{"compound": "CaCuP", "space_group": "P63/mmc", "system": "P vacancy, in the growth that favours it most", "method": "r2SCAN with HSE06 band edges", "remark": "further charges may be stable", "formation energy with Fermi level at valence band top (charge +1) [eV]": 1.83, "formation energy with Fermi level at valence band top (charge 0) [eV]": 2.21}
{"compound": "SrZnPF", "space_group": "P4/nmm", "system": "Fe on Zn's site, in the growth that favours it most", "method": "r2SCAN with HSE06 band edges", "formation energy with Fermi level at valence band top (charge +1) [eV]": -0.28, "formation energy with Fermi level at valence band top (charge 0) [eV]": 0.48, "formation energy with Fermi level at valence band top (charge -1) [eV]": 1.85, "formation energy with Fermi level at valence band top (charge -2) [eV]": 4.11}
{"compound": "spinel zinc indate", "system": "Al atom occupying a Zn lattice site (Al_Zn), growth conditions giving the lowest defect formation energy", "method": "r2SCAN with HSE06 band edges", "remark": "further charges may be stable", "formation energy with Fermi level at valence band top (charge +1) [eV]": -2.36}
{"compound": "Ba2GeTe2Se2", "space_group": "P21/m", "system": "Sb atom occupying a Ge lattice site (Sb_Ge), growth conditions giving the lowest defect formation energy", "method": "r2SCAN+rVV10 with HSE06 band edges", "formation energy with Fermi level at valence band top (charge +1) [eV]": 0.30, "formation energy with Fermi level at valence band top (charge 0) [eV]": 0.79, "formation energy with Fermi level at valence band top (charge -1) [eV]": 1.59}